First-principles data

* YCo2Al10 (Cmcm): DFT (r2SCAN) shortest Co–Al bond length 2.50 Å, Al–Al nearest-neighbor distance 2.58 Å, shortest Y–Al bond length 3.08 Å
* AlAuBaZn2 (No. 107): DFT (r2SCAN) shortest Au–Al bond length 2.59 Å, shortest Zn–Al bond length 2.63 Å, shortest Ba–Zn bond length 3.47 Å